DFT results

When YbIn<sub>2</sub>S<sub>4</sub> (ytterbium indium sulfide) in Cccm is calculated with r2SCAN, the bulk/shear modulus ratio is 2.15, the P-wave velocity V<sub>P</sub> is 3.62 km/s, the shear wave velocity is 1.94 km/s, the mean acoustic wave velocity is 2.17 km/s, the Debye characteristic temperature is 224 K and the κ<sub>ph</sub>,min is 0.50 W/m·K.
We ran r2SCAN on sodium monophosphide in P2<sub>1</sub>2<sub>1</sub>2<sub>1</sub> and found that its bulk/shear modulus ratio is 2.04, its P-wave velocity V<sub>P</sub> is 4.85 km/s, its shear wave velocity is 2.64 km/s, its mean acoustic wave velocity is 2.95 km/s, its Debye characteristic temperature is 317 K and its κ<sub>ph</sub>,min is 0.73 W/m·K.
When LaYAu2 in Amm2 is calculated with r2SCAN (remark: metallic, and in good metals electrons carry most of the heat), the bulk/shear modulus ratio is 3.90, the P-wave velocity V<sub>P</sub> is 3.25 km/s, the shear wave velocity is 1.42 km/s, the mean acoustic wave velocity is 1.61 km/s, the Debye characteristic temperature is 162 K and the κ<sub>ph</sub>,min is 0.39 W/m·K.
When intermetallic Y<sub>3</sub>Mg<sub>3</sub>Zn<sub>8</sub> in Immm is calculated with r2SCAN (remark: metallic, and in good metals electrons carry most of the heat), the bulk/shear modulus ratio is 1.95, the P-wave velocity V<sub>P</sub> is 4.65 km/s, the shear wave velocity is 2.57 km/s, the mean acoustic wave velocity is 2.86 km/s, the Debye characteristic temperature is 319 K and the κ<sub>ph</sub>,min is 0.76 W/m·K.
We ran r2SCAN on Y3MnGa12 in P4/mmm (remark: metallic, and in good metals electrons carry most of the heat) and found that its bulk/shear modulus ratio is 2.02, its P-wave velocity V<sub>P</sub> is 4.24 km/s, its shear wave velocity is 2.31 km/s, its mean acoustic wave velocity is 2.58 km/s, its Debye characteristic temperature is 292 K and its κ<sub>ph</sub>,min is 0.71 W/m·K.
When magnesium selenide in Pmmn is calculated with r2SCAN+rVV10, the bulk/shear modulus ratio is 2.58, the P-wave velocity V<sub>P</sub> is 3.94 km/s, the shear wave velocity is 1.99 km/s, the mean acoustic wave velocity is 2.23 km/s, the Debye characteristic temperature is 219 K and the κ<sub>ph</sub>,min is 0.48 W/m·K.
We ran r2SCAN on intermetallic VMnIr<sub>6</sub> in P4/mmm (remark: metallic, and in good metals electrons carry most of the heat) and found that its bulk/shear modulus ratio is 1.58, its P-wave velocity V<sub>P</sub> is 5.56 km/s, its shear wave velocity is 3.26 km/s, its mean acoustic wave velocity is 3.61 km/s, its Debye characteristic temperature is 447 K and its κ<sub>ph</sub>,min is 1.2 W/m·K.
When V2AuN in #166 is calculated with r2SCAN (remark: metallic, and in good metals electrons carry most of the heat), the bulk/shear modulus ratio is 1.93, the P-wave velocity V<sub>P</sub> is 5.61 km/s, the shear wave velocity is 3.10 km/s, the mean acoustic wave velocity is 3.46 km/s, the Debye characteristic temperature is 445 K and the κ<sub>ph</sub>,min is 1.2 W/m·K.